NbS(112) slab in I4₁md | r²SCAN+rVV10 | specific surface energy: 1.37 J m⁻²
LaPt₂Au₃ in Imm2 | r²SCAN | imaginary part of the interband dielectric function at 3 eV: 14 | imaginary part of the interband dielectric function at 5 eV: 8.9
C₁₁H₁₄ClNO in P1̄ | r²SCAN+rVV10 | splitting of the top two valence bands: 0.02 eV
La₄NiZn in F4̄3m | r²SCAN | principal component of the electric field gradient at the nickel site: 6.94 ×10²¹ V/m² | ηQ(Ni): 0.00 | magnitude of the Ni quadrupole coupling constant: 27.2 MHz | highest NQR transition frequency for Ni: 13.6 MHz | principal component of the electric field gradient at the zinc site: 0.37 ×10²¹ V/m² | ηQ(Zn): 0.00
Nb₃₁C₃₂ in Pm3̄m | r²SCAN | E_f: -0.57 eV/atom
Cs₂AgBr₃ in Pnma | r²SCAN+rVV10 | average volume per atom: 38.0 A^3/atom
Fe₃CoB₄ in Pm | r²SCAN | E_f: -0.24 eV/atom
Fr₃Ag₂F₆ in I4/mmm | r²SCAN | E_f: -2.15 eV/atom